| Formula | Space group | Method | Remark | Result |
|---|---|---|---|---|
| InZnMg14 | No. 123 | DFT (r2SCAN) | - | energy above hull 29 meV/atom; cohesive energy 1.75 eV/atom; states at Fermi level 0.39 per eV per atom; unenhanced Sommerfeld coefficient 14.9 mJ/(mol K²); density 2.47 g/cm³ |
| Ga3Co4Fe | No. 123 | DFT (r2SCAN) | - | energy above hull 18 meV/atom; cohesive energy 4.21 eV/atom; states at Fermi level 0.25 per eV per atom; unenhanced Sommerfeld coefficient 4.64 mJ/(mol K²); density 8.93 g/cm³ |
| CoMgSi | No. 129 | DFT (r2SCAN) | - | energy above hull 1 meV/atom; cohesive energy 4.02 eV/atom; states at Fermi level 0.39 per eV per atom; unenhanced Sommerfeld coefficient 2.79 mJ/(mol K²); density 4.26 g/cm³ |
| Zr4Fe5Al | P4/mmm | DFT (r2SCAN) | - | energy above hull 203 meV/atom; cohesive energy 5.03 eV/atom; states at Fermi level 0.35 per eV per atom; unenhanced Sommerfeld coefficient 8.2 mJ/(mol K²); density 7.12 g/cm³ |
| Au5Pd2Y | No. 55 | DFT (r2SCAN) | - | energy above hull 15 meV/atom; cohesive energy 4.14 eV/atom; states at Fermi level 0.26 per eV per atom; unenhanced Sommerfeld coefficient 4.88 mJ/(mol K²); density 15 g/cm³; formation energy with spin-orbit coupling -0.461 eV/atom |
| Pd5NbTi6 | No. 71 | DFT (r2SCAN) | - | energy above hull 48 meV/atom; cohesive energy 5.02 eV/atom; states at Fermi level 1.04 per eV per atom; unenhanced Sommerfeld coefficient 29.3 mJ/(mol K²); density 7.98 g/cm³ |
| Pr2Re3B6 | C2/c | DFT (r2SCAN) | 4f levels left out | energy above hull 8 meV/atom; states at Fermi level 0.40 per eV per atom; unenhanced Sommerfeld coefficient 10.4 mJ/(mol K²); density 10.86 g/cm³; formation energy with spin-orbit coupling -0.452 eV/atom |
| RhCaSi3 | No. 107 | DFT (r2SCAN) | - | energy above hull 12 meV/atom; cohesive energy 4.95 eV/atom; states at Fermi level 0.37 per eV per atom; unenhanced Sommerfeld coefficient 4.30 mJ/(mol K²); density 4.41 g/cm³ |
| U2PH2S | No. 164 | DFT (r2SCAN) | - | energy above hull 0.0 meV/atom; cohesive energy 4.86 eV/atom; states at Fermi level 0.32 per eV per atom; unenhanced Sommerfeld coefficient 4.56 mJ/(mol K²); density 9.42 g/cm³; formation energy with spin-orbit coupling -1.209 eV/atom |
| Sc5Ir4Pd | P4/mmm | DFT (r2SCAN) | - | energy above hull 4 meV/atom; cohesive energy 6.36 eV/atom; states at Fermi level 0.27 per eV per atom; unenhanced Sommerfeld coefficient 6.3 mJ/(mol K²); density 10.85 g/cm³; formation energy with spin-orbit coupling -1.069 eV/atom |
| BiIn5Mg4 | No. 47 | DFT (r2SCAN) | - | energy above hull 99 meV/atom; cohesive energy 2.17 eV/atom; states at Fermi level 0.40 per eV per atom; unenhanced Sommerfeld coefficient 9.4 mJ/(mol K²); density 6.01 g/cm³; formation energy with spin-orbit coupling -0.063 eV/atom |
| PtTaSi | No. 62 | DFT (r2SCAN) | - | energy above hull 0.0 meV/atom; cohesive energy 6.86 eV/atom; states at Fermi level 0.48 per eV per atom; unenhanced Sommerfeld coefficient 3.39 mJ/(mol K²); density 14.83 g/cm³; formation energy with spin-orbit coupling -0.742 eV/atom |